## Sc4Bi3Te in Cmmm, No. 65
PBEsol results
volume of the conventional unit cell (16 atoms): 411.6 Å³

## fluorite-type strontium bromide
r2SCAN results
volume of the conventional unit cell (12 atoms): 406.6 Å³

## YCrSnO5 in P-1, No. 2
PBE+U results
volume of the conventional unit cell (16 atoms): 246.7 Å³

## Ag2CdSnTe3S in Cm, No. 8
r2SCAN results
volume of the conventional unit cell: 501.0 Å³
number of formula units Z: 2
volume per atom: 31.31 Å³

## Y4Ga2Al in R-3m, No. 166
r2SCAN+SOC results
volume of the conventional unit cell (hexagonal axes): 534.5 Å³
number of atoms in the cell: 21

## Nb2SbAu9 in P-3m1, No. 164
r2SCAN results
volume of the conventional unit cell: 221.9 Å³
number of atoms in the cell: 12

## Ag2GeS3 in Cc, No. 9
HSEsol results
volume of the conventional unit cell (Z = 4): 510.0 Å³

## 4H diamond (C) in P63/mmc
LDA results
volume of the conventional unit cell: 44.19 Å³
number of atoms in the cell: 8

## ZrTiO4 (zirconium titanate) in P2/c, No. 13
LDA results
volume of the conventional unit cell (12 atoms): 149.3 Å³

## GeSb2Se2Te2 in Imm2, No. 44
PBEsol results
volume of the conventional unit cell: 397.1 Å³
number of formula units Z: 2
volume per atom: 28.36 Å³

## Ca2Mg(CO3)3 in Cc, No. 9
r2SCAN results
volume of the conventional unit cell: 690.0 Å³
number of formula units Z: 4

## claudetite (As2O3) in P21/c
r2SCAN results
volume of the conventional unit cell (20 atoms): 325.8 Å³

## Y2InGaSe6 in P-3m1, No. 164
optB88-vdW results
volume of the conventional unit cell: 298.5 Å³
number of formula units Z: 1
volume per atom: 29.85 Å³

## In2Ga2N3As in R3m, No. 160
r2SCAN results
volume of the conventional unit cell (hexagonal axes): 385.8 Å³
number of atoms in the cell: 24
volume per atom: 16.07 Å³

## NaSrInF6 in P-31c, No. 163
r2SCAN results
volume of the conventional unit cell (18 atoms): 286.4 Å³
volume per atom: 15.91 Å³

## Ba6PdAu in P-31c, No. 163
r2SCAN results
volume of the conventional unit cell (16 atoms): 839.0 Å³
volume per atom: 52.44 Å³